Simulation summary

crystal; symmetry; system; functional; remark; result
Cu₂AgAu; Fm-3m, cubic; -; r²SCAN; -; "energy above hull 63 meV/atom; cohesive energy 3.50 eV/atom; states at Fermi level 0.28 per eV per atom; unenhanced Sommerfeld coefficient 2.60 mJ/(mol K²); density 12.43 g/cm³; formation energy with spin-orbit coupling 0.008 eV/atom"
MgTi₂Al₂; P4/mbm, tetragonal; -; r²SCAN; -; "energy above hull 158 meV/atom; cohesive energy 3.85 eV/atom; states at Fermi level 0.86 per eV per atom; unenhanced Sommerfeld coefficient 10.10 mJ/(mol K²); density 3.28 g/cm³"
Ag₃TaTe₄; P-43m, cubic; -; r²SCAN, harmonic, at constant volume; -; harmonic heat capacity at 298 K by r2SCAN 193.6 J/(mol K)
Co₂TeSeS₂; P2₁, monoclinic; 2 + 2 superlattice; PBEsol+DMFT; doubtful: the result may owe much to the strain of another method's geometry; electronic heat capacity coefficient γ 21.312 mJ/(mol K²)
B₂AsP; P-4m2, tetragonal; -; r²SCAN; -; entropy at 298.15 K 49.76 J/(mol K)
TiWMnFe; F-43m; -; r²SCAN; -; "energy above hull 124 meV/atom; cohesive energy 5.14 eV/atom; states at Fermi level 0.59 per eV per atom; unenhanced Sommerfeld coefficient 5.52 mJ/(mol K²); density 10.82 g/cm³; formation energy with spin-orbit coupling 0.000 eV/atom"
double perovskite Sr₂CdWO₆; P2₁/c, monoclinic; -; r²SCAN; -; "vibrational entropy (50 K) 22 J/(mol K); vibrational entropy (100 K) 73 J/(mol K); vibrational entropy (200 K) 169 J/(mol K); vibrational entropy (298 K) 243 J/(mol K); vibrational entropy (600 K) 398 J/(mol K); vibrational entropy (1000 K) 521 J/(mol K)"
MnCuSb₂; Amm2, orthorhombic; -; r²SCAN; -; "energy above hull 150 meV/atom; cohesive energy 3.02 eV/atom; states at Fermi level 0.45 per eV per atom; unenhanced Sommerfeld coefficient 4.28 mJ/(mol K²); density 7.72 g/cm³; formation energy with spin-orbit coupling 0.035 eV/atom"
ScNbCoRu; P4mm; -; r²SCAN; -; "energy above hull 22 meV/atom; cohesive energy 5.76 eV/atom; states at Fermi level 0.66 per eV per atom; unenhanced Sommerfeld coefficient 6.24 mJ/(mol K²); density 7.89 g/cm³"
Sc3AsOS; P21/m; -; r²SCAN; -; "energy above hull 102 meV/atom; cohesive energy 5.68 eV/atom; states at Fermi level 0.42 per eV per atom; unenhanced Sommerfeld coefficient 6.00 mJ/(mol K²); density 3.89 g/cm³"
LaSiP₃; P2₁/c, monoclinic; -; r²SCAN; -; "vibrational entropy (50 K) 12.0 J/(mol K); vibrational entropy (100 K) 40.0 J/(mol K); vibrational entropy (200 K) 92.5 J/(mol K); vibrational entropy (298 K) 132.5 J/(mol K); vibrational entropy (600 K) 213.0 J/(mol K); vibrational entropy (1000 K) 275.0 J/(mol K)"
TaNb₃Te₈; P-6m2, hexagonal; -; r²SCAN+rVV10; -; "energy above hull 11 meV/atom; cohesive energy 4.57 eV/atom; states at Fermi level 0.45 per eV per atom; unenhanced Sommerfeld coefficient 12.6 mJ/(mol K²); density 7.45 g/cm³"
GaAlP₂; R3m, rhombohedral; -; GGA-PBEsol; -; entropy at 298.15 K 96.36 J/(mol K)
Na4TiO4; P-1; -; r²SCAN; -; "isochoric heat capacity (50 K) 27.0 J/(mol K); isochoric heat capacity (100 K) 87.3 J/(mol K); isochoric heat capacity (200 K) 154.8 J/(mol K); isochoric heat capacity (298 K) 183.6 J/(mol K); isochoric heat capacity (600 K) 211.5 J/(mol K); isochoric heat capacity (1000 K) 219.6 J/(mol K)"
Hf2Ge; P-62m; -; r²SCAN; -; "energy above hull 45 meV/atom; cohesive energy 6.21 eV/atom; states at Fermi level 0.34 per eV per atom; unenhanced Sommerfeld coefficient 2.40 mJ/(mol K²); density 12.25 g/cm³; formation energy with spin-orbit coupling -0.674 eV/atom"
Sc3MnGa3; C2/m; -; r²SCAN; -; "energy above hull 24 meV/atom; cohesive energy 3.98 eV/atom; states at Fermi level 0.48 per eV per atom; unenhanced Sommerfeld coefficient 7.91 mJ/(mol K²); density 4.95 g/cm³"